First-principles data

When the (11$\bar{2}$0) surface of hexagonal Re$_3$N (P$\bar{6}$m2) (film thickness 4.2 Å) is calculated with r²SCAN, the surface energy per unit area is 3.82 J/m².

We ran r2SCAN+rVV10 on the (001) surface of tetragonal BaCaPt (P4/nmm) and found that its surface energy per unit area is 0.44 J/m².

When the (110) surface of zinc blende CdO (film thickness 9.0 Å) is calculated with PBE+D3, the surface energy per unit area is 1.05 J/m². In the lab, CdO (Fm-3m) shows a mean surface energy of 0.5 J/m² (rough surface enthalpy from heat of dissolution of powder, heat of solution calorimetry).

We ran PBEsol on the (110) surface of elpasolite-type Cs$_2$AgInF$_6$ (film thickness 9.6 Å) and found that its surface energy per unit area is 0.30 J/m².